First-principles data

According to r2SCAN, GaAu<sub>2</sub>Mg<sub>4</sub> (space group R-3m, rhombohedral) has an absorption of a small sphere in water (400 to 700 nm) of 10 μm²/μm³ and an absorption of a small sphere in water (700 to 1350 nm) of 2.8 μm²/μm³.

According to PET-OMat-S (machine-learned potential), Al<sub>3</sub>Ir<sub>2</sub>Mn (space group P4/mmm, tetragonal) (remark: without LO-TO splitting) has a top optical phonon of 414 cm-1.

At the HSEsol level, SnCd<sub>2</sub>Se<sub>4</sub> (space group I-42m, tetragonal) shows a theoretical widest gap near the Fermi level of 1.939 eV and a theoretical gap between filled and empty levels of 1.939 eV.

According to r2SCAN+rVV10, In<sub>3</sub>Sc<sub>9</sub>N<sub>2</sub> (space group P4/mmm, tetragonal) has a largest atomic moment of 0.54 μB, a magnetisation of 0.00 T, a size of the spin polarisation at Fermi level of 0.00 % and a lead of parallel spins over the best other order of -10 meV per magnetic atom.

At the BEEF-vdW level, TbVO4 (space group I41/amd) (remark: 4f levels left out) shows a theoretical band gap of 2.92 eV.

According to r2SCAN+D3(BJ), a freestanding sheet of Cd<sub>2</sub>MgCl<sub>6</sub> (space group C2/m, monoclinic) (1 layer) has a cleavage energy of 0.19 J/m2.

At the r2SCAN level, trimagnesium diphosphide (Mg<sub>3</sub>P<sub>2</sub>) (space group P-3m1, trigonal) shows an energy above hull of 38 meV/atom, a cohesive energy of 3.17 eV/atom and a density of 2.30 g/cm³. In the lab, Mg3P2 (Ia-3) shows a density of 2.055 g/cm³.

At the r2SCAN+rVV10 level, C<sub>6</sub>H<sub>18</sub>Cl<sub>2</sub>N<sub>2</sub>O<sub>2</sub> (space group P-1, triclinic) shows an energy of formation of -0.43 eV/atom.